Simulation summary

At the r²SCAN with spin–orbit coupling level, tetragonal MnPdCu₂ (#123) shows a magnetocrystalline anisotropy energy of 0.054 meV per magnetic atom, an anisotropy field of 0.40 T, a hardness parameter κ of 0.44, an upper bound on (BH)_max of 202 kJ/m³ and a spin part of the magnetisation of 1.04 T.
At the r²SCAN with spin–orbit coupling level, Y4TiCo5 (P4/mmm) shows a magnetocrystalline anisotropy energy of -0.028 meV per magnetic atom and a spin part of the magnetisation of 0.17 T.
At the r²SCAN with spin–orbit coupling level, triclinic C₃₀H₂₆MnN₄O₄S₂ (#2) shows a magnetocrystalline anisotropy energy of 0.019 meV per magnetic atom and a spin part of the magnetisation of 0.09 T.